Calculated properties

HSE06 run on a-Al₂₅Hf₁₂.₅O₆₂.₅, Mg(Al) (remark: this method missed its lab check; a learned potential made the glass) finished: site-to-site standard deviation of the vertical transition level (0 → -1) relative to the valence band maximum = 0.33 eV
HSE06 run on amorphous Nb2O5, W on Nb's site (remark: this method missed its lab check; a learned potential made the glass) finished: site-to-site standard deviation of the vertical transition level (0 → +1) relative to the valence band maximum = 0.30 eV